Within DFT-r2SCAN, RhIr2Pt6 (space group Fmmm) is found to have a principal component of the electric field gradient at the rhodium site of -1.43 ×10²¹ V/m² and a Rh quadrupolar asymmetry parameter η_Q of 0.53.
Fe2CoPt8 (space group C2/m) was studied in DFT-r2SCAN, where its principal component of the electric field gradient at the iron site equals -0.63 ×10²¹ V/m², its Fe quadrupolar asymmetry parameter η_Q equals 0.60, its principal component of the electric field gradient at the cobalt site equals -3.87 ×10²¹ V/m², its Co quadrupolar asymmetry parameter η_Q equals 0.24, its Co quadrupolar coupling constant C_Q (absolute value) equals 39.3 MHz and its highest nuclear quadrupole resonance frequency of cobalt equals 8.38 MHz.
Within r2SCAN+U, Cs₂F₇Ni₂Tl (space group I4/mmm) is found to have a principal component of the electric field gradient at the cesium site of 3.96 ×10²¹ V/m², a Cs quadrupolar asymmetry parameter η_Q of 0.00, a Cs quadrupolar coupling constant C_Q (absolute value) of 0.328 MHz, a highest nuclear quadrupole resonance frequency of cesium of 0.070 MHz, a principal component of the electric field gradient at the thallium site of -0.167 ×10²¹ V/m² and a Tl quadrupolar asymmetry parameter η_Q of 0.00.
Ruddlesden-Popper CoO₄Sr₂ was studied in r2SCAN+U, where its principal component of the electric field gradient at the strontium site equals -2.70 ×10²¹ V/m², its Sr quadrupolar asymmetry parameter η_Q equals 0.00, its Sr quadrupolar coupling constant C_Q (absolute value) equals 19.9 MHz, its highest nuclear quadrupole resonance frequency of strontium equals 3.32 MHz, its principal component of the electric field gradient at the cobalt site equals 14.8 ×10²¹ V/m² and its Co quadrupolar asymmetry parameter η_Q equals 0.00.
Within r2SCAN+U, Fe₃Li₂O₈Pt (space group R-3m) is found to have a principal component of the electric field gradient at the lithium site of 0.00 ×10²¹ V/m², a principal component of the electric field gradient at the iron site of -3.02 ×10²¹ V/m² and a Fe quadrupolar asymmetry parameter η_Q of 0.62.
Br₈Hg₂PdRb₂ (space group C2/m) was studied in r2SCAN+rVV10, where its principal component of the electric field gradient at the rubidium site equals -2.20 ×10²¹ V/m², its Rb quadrupolar asymmetry parameter η_Q equals 0.27, its Rb quadrupolar coupling constant C_Q (absolute value) equals 7.11 MHz and its highest nuclear quadrupole resonance frequency of rubidium equals 3.60 MHz.
BEu₃O₉W (space group P6₃) was studied in DFT-r2SCAN, where its principal component of the electric field gradient at the tungsten site equals -42.0 ×10²¹ V/m², its W quadrupolar asymmetry parameter η_Q equals 0.00, its principal component of the electric field gradient at the boron site equals 2.72 ×10²¹ V/m², its B quadrupolar asymmetry parameter η_Q equals 0.00, its B quadrupolar coupling constant C_Q (absolute value) equals 2.67 MHz and its highest nuclear quadrupole resonance frequency of boron equals 1.34 MHz.
Cl₂I₄Rb₂Ti (space group C2/m) was studied in r2SCAN+rVV10, where its principal component of the electric field gradient at the chlorine site equals 7.45 ×10²¹ V/m², its Cl quadrupolar asymmetry parameter η_Q equals 0.24, its Cl quadrupolar coupling constant C_Q (absolute value) equals 14.7 MHz and its highest nuclear quadrupole resonance frequency of chlorine equals 7.43 MHz.